## RhNi4 in No. 87, (110) facet, 4.0 Å thick film
PBEsol+DMFT results
largest lasting magnetic moment of any d shell in the paramagnetic regime: 0.684 μB
largest instantaneous d-shell magnetic moment: 1.212 μB
quasiparticle mass renormalization: 2.709

## LaNi2Si2 in I4/mmm
LDA+U results
mean atomic volume: 15.6 A^3/atom

## CH3Cl in P21/c, at 2 GPa
DFT (LDA) results
lowest optical phonon frequency at Γ (imaginary shown as negative): 56.86 1/cm

## Sb3AsO2S4 in No. 8
r2SCAN+D3(BJ) results
remark: doubtful
one-third of the trace of the high-frequency dielectric tensor: 10.55
static refractive index n(0) averaged over directions: 3.248

## Sn2Zn2Se3Te in No. 8
DFT (LDA) results
remark: doubtful: it includes the strain energy of another functional's geometry
E_form: -0.34 eV/atom

## Rb2PuO2Cl4 in C2/m, (110) surface, ending in Cl over Rb, from the bulk band edges
hybrid DFT (HSE06) results
surface electron affinity χ: 4.48 eV

## MgSiO3 in No. 72
RS-DDH results
calculated Eg^dir: 8.966 eV
experiment: MgSiO3 (enstatite, Pbca): band gap 8.8 eV (300 K, normal-incidence specular reflectance)

## HfZrO4 in Pc, Al on Zr's site next to Ga on Hf's site, an ordered alloy
PBE0 results
pairing energy (energy cost of separating the pair) for Al_Zr^1- + Ga_Hf^1- -> (Al_Zr-Ga_Hf)^2-: 0.14 eV

## V5Ni4Pd in P4/mmm
DFT (r2SCAN) results
E_form: -0.17 eV/atom

## T2-MgAl2C2 in No. 164, native carbon interstitial (C_i)
hybrid DFT (HSE06) results
transition level ε(1−/2−) measured from the VBM: 1.79 eV
transition level ε(1−/2−) measured down from the CBM: 0.70 eV

## Mn2Au3Al in No. 65
DFT (r2SCAN) results
unscreened plasma frequency: 4.21 eV
root-mean-square Fermi velocity: 5.76 ×10⁵ m/s
bulk resistivity × electron mean free path: 17.3 ×10⁻¹⁶ Ω m²
lowest Drude plasma frequency: 3.99 eV
largest intraband plasma frequency: 4.37 eV
ρ × λ (best axis): 16.6 ×10⁻¹⁶ Ω m²

## La2CoSi3 in No. 191, (10-10) facet, terminated by a half-occupied layer of La over 2 Si
DFT (r2SCAN) results
direction-averaged surface stress (tensile positive): 0.3 N/m